DFT results

MoNb2Hf (space group P4/mmm) (under +1.5% shear between [001] and [100]) was studied in PET-OMAD-S (machine-learned potential), where its energy difference ΔE with respect to the unstrained lattice equals 0.455 meV/atom and its shear stress equals 0.548 GPa. monolayer GeSe on TiC(100) was studied in r2SCAN+rVV10 with HSE06 band edges (remark: the sheet didn't stay whole; this method failed a lab check: a barrier's change between two contacts, against spectra), where its electron injection barrier equals 1.54 eV and its hole injection barrier equals 0.335 eV. ErLiCs2Br6 (space group R-3m) was studied in r2SCAN+rVV10, where its electron effective mass equals 1.90 m0. CuNi2Y3 (space group P4/mmm) was studied in r2SCAN, where its unscreened Drude plasma frequency ħω_p equals 5.06 eV, its lowest of the three principal unscreened plasma energies equals 4.29 eV, its lowest plasmon frequency equals 10.31 eV, its localized surface plasmon resonance quality factor −ε_1/ε_2 at 633 nm equals 0.30, its fraction of incident sunlight absorbed by an opaque specimen equals 41 % and its visible light transmission (VLT) through a 10 nm film equals 44 %. SnPtPd2 (space group P4/mmm) ((001) in-plane biaxial strain of -4.5%) was studied in PBEsol, where its lowest zone-center optical phonon frequency (negative if imaginary) equals 83.40 cm⁻¹. HfIrRhSn (space group I-4m2) was studied in OFR2 (remark: doubtful: the average over energy may be far from the value at the Fermi level itself, and can even change the other way), where its near-Fermi-level density of states (DOS, window half-width ≈ 0.4 eV) equals 0.428 states/eV per atom. Within r2SCAN with HSE06 band edges, a F_O center in Al2Ge2O7 (space group C2/c) (on the 4e position, fractional coordinates 0, 0.67, 0.25) is found to have a ZPL for capture of a valence-band hole (initial charge state -1) of 3.40 eV. Within HSE06, CoFr2F5 (space group Pmmm) is found to have a largest sphere-integrated Co moment magnitude of 3.18 μB and a largest sphere-integrated F moment magnitude of 0.12 μB. Mg6S5Se (space group P-3m1) was studied in MACE-MPA-0 (machine-learned potential), where its enthalpy of formation equals -1.39 eV/atom. Ni5GaBi (space group P4/mmm) was studied in r2SCAN, where its cell volume per atom equals 13.4 Å³ per atom. ferroelectric orthorhombic HfO2(100) deposited on tetragonal ZrO2(001) was studied in r2SCAN+rVV10, where its work of separation W_sep equals 3.52 J/m^2, its shortest interatomic distance across the interface equals 2.13 angstrom and its potential step due to the interface dipole equals 0.161 eV. Within r2SCAN, the (111) surface of CoPd5Si2 (space group Pmc21) is found to have a surface energy γ of 1.59 J/m^2.